DFT results

C15H15AsMoO3Si (P-1, No. 2) by r2SCAN+rVV10 → electric field gradient (EFG) Vzz at molybdenum nuclei 5.66 ×10²¹ V/m², η of the EFG at Mo 0.16, Mo quadrupolar coupling constant CQ (absolute value) 3.01 MHz, highest Mo NQR frequency 0.898 MHz, electric field gradient (EFG) Vzz at silicon nuclei 2.44 ×10²¹ V/m², η of the EFG at Si 0.21
CuCoF4 (Cmmm) by r2SCAN+U → electric field gradient (EFG) Vzz at copper nuclei 26.5 ×10²¹ V/m², η of the EFG at Cu 0.24, Cu quadrupolar coupling constant CQ (absolute value) 141 MHz, highest Cu NQR frequency 71.3 MHz, electric field gradient (EFG) Vzz at cobalt nuclei -9.21 ×10²¹ V/m², η of the EFG at Co 0.43
Ca2Mg2GeSi (P4mm, No. 99) by r2SCAN meta-GGA → electric field gradient (EFG) Vzz at magnesium nuclei 0.153 ×10²¹ V/m², η of the EFG at Mg 0.93, Mg quadrupolar coupling constant CQ (absolute value) 0.739 MHz, highest Mg NQR frequency 0.197 MHz, electric field gradient (EFG) Vzz at germanium nuclei 3.73 ×10²¹ V/m², η of the EFG at Ge 0.00
TlAmTe2 (R-3m, No. 166) by r2SCAN+rVV10 → electric field gradient (EFG) Vzz at thallium nuclei -2.53 ×10²¹ V/m², η of the EFG at Tl 0.00, electric field gradient (EFG) Vzz at tellurium nuclei 8.27 ×10²¹ V/m², η of the EFG at Te 0.00
Sc4In3Ga (P4/mmm) by r2SCAN meta-GGA → electric field gradient (EFG) Vzz at gallium nuclei -8.82 ×10²¹ V/m², η of the EFG at Ga 0.00, Ga quadrupolar coupling constant CQ (absolute value) 36.5 MHz, highest Ga NQR frequency 18.2 MHz
La8AsP3S4 (R-3m, No. 166) by r2SCAN+rVV10 → electric field gradient (EFG) Vzz at arsenic nuclei 1.13 ×10²¹ V/m², η of the EFG at As 0.00, As quadrupolar coupling constant CQ (absolute value) 8.46 MHz, highest As NQR frequency 4.23 MHz, electric field gradient (EFG) Vzz at phosphorus nuclei 0.48 ×10²¹ V/m², η of the EFG at P 0.01
LaMn4Sb12 (Im-3) by r2SCAN meta-GGA → electric field gradient (EFG) Vzz at lanthanum nuclei -1.44 ×10²¹ V/m², η of the EFG at La 0.84, La quadrupolar coupling constant CQ (absolute value) 7.16 MHz, highest La NQR frequency 1.42 MHz, electric field gradient (EFG) Vzz at manganese nuclei 0.27 ×10²¹ V/m², η of the EFG at Mn 0.63
La2BiAs3 (Imm2) by r2SCAN+rVV10 → electric field gradient (EFG) Vzz at lanthanum nuclei 3.31 ×10²¹ V/m², η of the EFG at La 0.20, La quadrupolar coupling constant CQ (absolute value) 16.5 MHz, highest La NQR frequency 3.52 MHz, electric field gradient (EFG) Vzz at bismuth nuclei 26.5 ×10²¹ V/m², η of the EFG at Bi 0.34
PtSi (platinum monosilicide) (Cmcm, No. 63) by r2SCAN meta-GGA → electric field gradient (EFG) Vzz at silicon nuclei 3.31 ×10²¹ V/m², η of the EFG at Si 0.87
MgTi2Sn (P4/mmm, No. 123) by r2SCAN meta-GGA → electric field gradient (EFG) Vzz at magnesium nuclei -1.90 ×10²¹ V/m², η of the EFG at Mg 0.15, Mg quadrupolar coupling constant CQ (absolute value) 9.17 MHz, highest Mg NQR frequency 2.74 MHz, electric field gradient (EFG) Vzz at titanium nuclei -3.96 ×10²¹ V/m², η of the EFG at Ti 0.42
RbNdSnBr6 (P312, No. 149) by r2SCAN+rVV10 → electric field gradient (EFG) Vzz at bromine nuclei -9.95 ×10²¹ V/m², η of the EFG at Br 0.80, Br quadrupolar coupling constant CQ (absolute value) 74.3 MHz, highest Br NQR frequency 41.0 MHz
YPtGa4 (P-1) by r2SCAN meta-GGA → electric field gradient (EFG) Vzz at yttrium nuclei 1.87 ×10²¹ V/m², η of the EFG at Y 0.96
Sc5Te3 (P63/mcm, No. 193) by r2SCAN meta-GGA → electric field gradient (EFG) Vzz at tellurium nuclei 2.04 ×10²¹ V/m², η of the EFG at Te 0.08
Y5Rh4Pd (P4/mmm, No. 123) by r2SCAN meta-GGA → electric field gradient (EFG) Vzz at palladium nuclei -0.45 ×10²¹ V/m², η of the EFG at Pd 0.00, Pd quadrupolar coupling constant CQ (absolute value) 7.20 MHz, highest Pd NQR frequency 2.16 MHz
ThSi2-type erbium disilicide by r2SCAN meta-GGA → electric field gradient (EFG) Vzz at silicon nuclei -2.30 ×10²¹ V/m², η of the EFG at Si 0.93
La2MgPt3Ge4 (P-4m2, No. 115) by r2SCAN meta-GGA → electric field gradient (EFG) Vzz at lanthanum nuclei 5.38 ×10²¹ V/m², η of the EFG at La 0.20, La quadrupolar coupling constant CQ (absolute value) 26.8 MHz, highest La NQR frequency 5.72 MHz, electric field gradient (EFG) Vzz at magnesium nuclei -0.68 ×10²¹ V/m², η of the EFG at Mg 0.00
C12H8N2O4Pd (P21/c, No. 14) by r2SCAN+rVV10 → electric field gradient (EFG) Vzz at nitrogen nuclei -4.29 ×10²¹ V/m², η of the EFG at N 0.09, N quadrupolar coupling constant CQ (absolute value) 2.12 MHz, highest N NQR frequency 1.64 MHz
Cu2FeInTe4 (I-4, No. 82) by r2SCAN+rVV10 → electric field gradient (EFG) Vzz at iron nuclei -0.68 ×10²¹ V/m², η of the EFG at Fe 0.43, electric field gradient (EFG) Vzz at indium nuclei -0.30 ×10²¹ V/m², η of the EFG at In 0.17, In quadrupolar coupling constant CQ (absolute value) 5.56 MHz, highest In NQR frequency 0.925 MHz
Sc6CoZn3 (P21/m, No. 11) by r2SCAN meta-GGA → electric field gradient (EFG) Vzz at cobalt nuclei -2.75 ×10²¹ V/m², η of the EFG at Co 0.47, Co quadrupolar coupling constant CQ (absolute value) 28.0 MHz, highest Co NQR frequency 5.86 MHz
NiAu5Zn4 (P4/mmm, No. 123) by r2SCAN meta-GGA → electric field gradient (EFG) Vzz at nickel nuclei 1.33 ×10²¹ V/m², η of the EFG at Ni 0.00, Ni quadrupolar coupling constant CQ (absolute value) 5.21 MHz, highest Ni NQR frequency 2.60 MHz
Sc4RhPd2Ag (R-3m, No. 166) by r2SCAN meta-GGA → electric field gradient (EFG) Vzz at silver nuclei -0.76 ×10²¹ V/m², η of the EFG at Ag 0.00
NiPtAu2Sn6 (P21/c, No. 14) by r2SCAN meta-GGA → electric field gradient (EFG) Vzz at nickel nuclei 1.30 ×10²¹ V/m², η of the EFG at Ni 0.24, Ni quadrupolar coupling constant CQ (absolute value) 5.11 MHz, highest Ni NQR frequency 2.58 MHz
Sr3O2(AsO4) (Cmc21, No. 36) by r2SCAN meta-GGA → electric field gradient (EFG) Vzz at arsenic nuclei -0.82 ×10²¹ V/m², η of the EFG at As 0.59, As quadrupolar coupling constant CQ (absolute value) 6.17 MHz, highest As NQR frequency 3.26 MHz
La3GeC (Pmc21) by r2SCAN meta-GGA → electric field gradient (EFG) Vzz at germanium nuclei 5.89 ×10²¹ V/m², η of the EFG at Ge 0.23, Ge quadrupolar coupling constant CQ (absolute value) 27.9 MHz, highest Ge NQR frequency 4.63 MHz, electric field gradient (EFG) Vzz at carbon nuclei -0.16 ×10²¹ V/m², η of the EFG at C 0.50
C12H17N3O2S (P-1, No. 2) by r2SCAN+rVV10 → electric field gradient (EFG) Vzz at sulfur nuclei -20.5 ×10²¹ V/m², η of the EFG at S 0.96, S quadrupolar coupling constant CQ (absolute value) 34.5 MHz, highest S NQR frequency 19.7 MHz
NiPo2 (P-3m1, No. 164) by r2SCAN+rVV10 → electric field gradient (EFG) Vzz at nickel nuclei 1.01 ×10²¹ V/m², η of the EFG at Ni 0.00, Ni quadrupolar coupling constant CQ (absolute value) 3.95 MHz, highest Ni NQR frequency 1.98 MHz, electric field gradient (EFG) Vzz at polonium nuclei 23.2 ×10²¹ V/m², η of the EFG at Po 0.00
LaPd6Zn (P4/mmm, No. 123) by r2SCAN meta-GGA → electric field gradient (EFG) Vzz at lanthanum nuclei -1.77 ×10²¹ V/m², η of the EFG at La 0.00, La quadrupolar coupling constant CQ (absolute value) 8.81 MHz, highest La NQR frequency 1.89 MHz, electric field gradient (EFG) Vzz at zinc nuclei -0.70 ×10²¹ V/m², η of the EFG at Zn 0.00
Y4In2CN (P-3m1) by r2SCAN meta-GGA → electric field gradient (EFG) Vzz at indium nuclei -32.7 ×10²¹ V/m², η of the EFG at In 0.00, In quadrupolar coupling constant CQ (absolute value) 611 MHz, highest In NQR frequency 102 MHz, electric field gradient (EFG) Vzz at carbon nuclei 0.57 ×10²¹ V/m², η of the EFG at C 0.00
Pd6ZnAs2 (C2/m, No. 12) by r2SCAN meta-GGA → electric field gradient (EFG) Vzz at zinc nuclei 1.67 ×10²¹ V/m², η of the EFG at Zn 0.62, Zn quadrupolar coupling constant CQ (absolute value) 4.92 MHz, highest Zn NQR frequency 1.39 MHz, electric field gradient (EFG) Vzz at arsenic nuclei 2.50 ×10²¹ V/m², η of the EFG at As 0.36
NaAgCu2F8 (I-4) by r2SCAN+U → electric field gradient (EFG) Vzz at sodium nuclei 1.20 ×10²¹ V/m², η of the EFG at Na 0.00, Na quadrupolar coupling constant CQ (absolute value) 3.03 MHz, highest Na NQR frequency 1.51 MHz, electric field gradient (EFG) Vzz at silver nuclei -13.2 ×10²¹ V/m², η of the EFG at Ag 0.00
Y4MgTe5 (I4/m) by r2SCAN+rVV10 → electric field gradient (EFG) Vzz at yttrium nuclei 0.75 ×10²¹ V/m², η of the EFG at Y 0.56, electric field gradient (EFG) Vzz at magnesium nuclei 0.33 ×10²¹ V/m², η of the EFG at Mg 0.00, Mg quadrupolar coupling constant CQ (absolute value) 1.58 MHz, highest Mg NQR frequency 0.475 MHz
YMgAl (P63/mmc, No. 194) by r2SCAN meta-GGA → electric field gradient (EFG) Vzz at aluminum nuclei -0.93 ×10²¹ V/m², η of the EFG at Al 0.00, Al quadrupolar coupling constant CQ (absolute value) 3.31 MHz, highest Al NQR frequency 0.992 MHz